DFT results

## body-centered cubic potassium
PET-MAD-S 1.6 (machine-learned potential) results
volume of the conventional unit cell (2 atoms): 150.8 Å³
volume per atom: 75.38 Å³

## ordered Ga₀.₅Al₀.₅P [P3m1, No. 156]
PBE+D3(BJ) results
volume of the conventional unit cell (4 atoms): 81.21 Å³
volume per atom: 20.30 Å³

## Sn₃CGe₂ [P4̄m2, No. 115]
DFT-PBEsol results
volume of the conventional unit cell: 286.0 Å³
number of atoms in the cell: 12

## SrMnAs₂ [Imm2, No. 44]
DFT-r2SCAN results
volume of the conventional unit cell: 373.9 Å³
number of formula units Z: 4

## ScAg₂Ga [Fm3̄m, No. 225]
DFT-r2SCAN results
volume of the conventional unit cell: 280.6 Å³
number of formula units Z: 4

## Sr2SeTe [R-3m]
PET-MAD-S 1.6 (machine-learned potential) results
volume of the conventional unit cell (hexagonal axes): 407.8 Å³
number of atoms in the cell: 12

## GaP [P-6m2]
PET-MAD-S 1.6 (machine-learned potential) results
volume of the conventional unit cell (Z = 1): 34.86 Å³

## Ba₃N [Cmme, No. 67]
MACE-MPA-0 (machine-learned potential) results
remark: doubtful: it relaxed to a cell whose proportions differ from the given one's by over 8%
volume of the conventional unit cell: 719.9 Å³
number of formula units Z: 4